DFT results

compound, symmetry, system, functional, remark, result
GaAs (110) [F-43m]/Si3N4 (10-10) [P31c] interface, -, -, r2SCAN+rVV10 with HSE06 band edges, -, valence offset (film less substrate) 1.89 eV; conduction offset (film less substrate) -2.95 eV
trippkeite (CuAs2O4), -, -, revPBE, it relaxed far from the starting structure; from a calculation that gave no moduli, elastic constant C11 1.1 GPa; elastic constant C12 0.3 GPa; elastic constant C13 0.3 GPa; elastic constant C33 89.6 GPa; elastic constant C44 0.2 GPa; elastic constant C66 1.0 GPa
BaAl4O7, Pnma, interstitial Al, r2SCAN with HSE06 band edges, further charges may be stable, transition level above valence band (+3/+2) 3.73 eV; transition level below conduction band (+3/+2) 2.30 eV; transition level above valence band (+2/+1) 4.39 eV; transition level below conduction band (+2/+1) 1.64 eV; transition level above valence band (+1/0) 6.00 eV; transition level below conduction band (+1/0) 0.04 eV
CaZrBi, P4/nmm, -, r2SCAN+rVV10, -, volume 27.5 Å³ per atom
NbIrGe, Pnma, -, DFT-r2SCAN, "metallic, and in good metals electrons carry most of the heat", bulk over shear modulus 2.36; longitudinal sound speed 5.46 km/s; transverse sound speed 2.84 km/s; mean sound speed 3.18 km/s; Debye temperature 379 K; minimum lattice thermal conductivity 0.99 W/(m K)
MgHf2Ni9, P4/mmm, "zirconium-on-hafnium substitution (ZrHf), 1 in 8", SCAN+rVV10, doubtful: it includes the strain energy of another functional's geometry, substitution energy 0.37 eV
LaGaAl, Pnma, -, DFT-r2SCAN, -, mean Bader charge (La) 1.27 e; mean Bader charge (Ga) -1.63 e; mean Bader charge (Al) 0.36 e
CaC2, Immm, -, DFT-r2SCAN, -, "electrons per atom (filled shells, C 2p) 3.3; band centre from the valence band top (filled shells, C 2p) -1.69 eV"
GaP/Al0.5625Ga0.4375As0.25P0.75 interface (substrate: GaP(001)), -, -, HSE06 + SOC, -, electron barrier from the first layer into the second -0.339 eV; hole barrier from the first layer into the second 0.106 eV; computed first layer's gap 2.218 eV; computed second layer's gap 1.984 eV
MgRuPtSn, Pmmm, -, DFT-r2SCAN, -, mean interband ε2 from 800 to 2500 nm 24
EuGe2-type SrGe2, -, electron transport, HSE06 + SOC, -, highest power factor over relaxation time (300 K) 6.0 ×10¹⁰ W/(m K² s); highest power factor over relaxation time (600 K) 28 ×10¹⁰ W/(m K² s); highest power factor over relaxation time (900 K) 61 ×10¹⁰ W/(m K² s)
FeOSe, P21/c, at 300 K, DFT-r2SCAN, -, lattice thermal conductivity (a) 2.0 W/(m K); lattice thermal conductivity (b) 2.1 W/(m K); lattice thermal conductivity (c) 2.4 W/(m K)